Calculated properties

Compound & Symmetry & System & Theory & Remark & Result \\
\hline
Ru2IrO6 & P321, No. 150 & - & r2SCAN & - & electronic density of states at the Fermi level N(EF) 0.36 per eV per atom \\
manganese bismuth telluride & R-3m, No. 166 & - & RPBE & it relaxed far from the starting structure; from a calculation that gave no moduli & C11 41.6 GPa; C12 12.3 GPa; C13 0.6 GPa; C33 1.6 GPa; C44 0.1 GPa; C66 14.6 GPa \\
HoSI & Pmmn & - & r2SCAN+rVV10 & - & specific heat cv at 298 K 0.219 J/g·K \\
Tl2UOF5 & I4mm & - & HSE06 & - & calculated smallest direct gap 3.89 eV \\
Ag2AlBSe4 & I-4, No. 82 & - & HSE06 & - & ε∞ 6.59; refractive index 2.57; birefringence magnitude 0.080; reflectance R (hν < Eg) 0.193; high-frequency polarizability α∞ 27.1 Å³ per formula unit \\
C4H8ClCuOS & P21/c, No. 14 & - & r2SCAN+rVV10 shifted to the HSE06 gap & - & index of refraction at 24° to the a-axis for a wavelength of 589 nm 1.79; nb(589 nm) 1.81; principal refractive index at 589 nm (axis inclined 37° to c) 1.81 \\
BaLaMn2S5 & P4/mmm, No. 123 & - & r2SCAN & - & net magnetization 1.00 Bohr magnetons per atom \\
ScPtPdIn & F-43m & - & r2SCAN & - & frequency of the lowest Γ-point optical mode (negative values denote imaginary frequencies) 80.97 1/cm \\
Sr4GeTeBr2 & P2/m, No. 10 & - & r2SCAN+rVV10 & - & formation energy relative to the convex hull 36 meV atom⁻¹; cohesive energy per atom 3.81 eV atom⁻¹; D_calc 4.23 g/cc; formation energy E_f calculated with spin–orbit coupling (SOC) -1.639 eV atom⁻¹ \\
Mo2FeB2 & P4/mbm & - & r2SCAN & - & largest spin magnetic moment in an atom-centered sphere 2.55 μB; energy difference E_non-AM − EAM between the most stable non-altermagnetic and altermagnetic orders -21 meV per magnetic atom \\
ZnVO3 & Cmcm, No. 63 & - & r2SCAN+U & - & pressure coefficient of the highest-frequency mode 6.9 cm-1/GPa; mode Grüneisen parameter γ of the highest optical phonon 0.93; minimum mode Grüneisen parameter for frequencies at or above 50 cm-1 -8.8; B0 133 GPa \\
TiNi4Al3 & P4/mmm & - & r2SCAN & - & volume per atom 12.2 Å^3/atom \\
Li8Bi2PdO10 & C2/m, No. 12 & - & r2SCAN & - & formation energy relative to the convex hull 0.0 meV atom⁻¹; cohesive energy per atom 4.02 eV atom⁻¹; D_calc 5.68 g/cc; formation energy E_f calculated with spin–orbit coupling (SOC) -1.606 eV atom⁻¹ \\
Nb3In & Pm-3n & - & r2SCAN & - & Drude plasma frequency 4.09 eV; Fermi velocity vF (rms) 2.64 ×10⁵ m/s; resistivity–mean free path product (ρλ) 8.71 ×10⁻¹⁶ Ω m² \\
MgAu2Ga & P63/mmc & (0001) surface, ending in half a plane of Mg over Au & r2SCAN & - & work function 3.56 eV \\
K2Cd(SeO3)2 & R-3m, No. 166 & Cd_K center & r2SCAN with HSE06 band edges & - & charge-state transition level (+1/0) referenced to the VBM 3.13 eV; charge-state transition level (+1/0) under the CBM 2.33 eV; charge-state transition level (0/−1) referenced to the VBM 3.53 eV; charge-state transition level (0/−1) under the CBM 1.94 eV; charge-state transition level (−1/−3) referenced to the VBM 4.94 eV; charge-state transition level (−1/−3) under the CBM 0.53 eV \\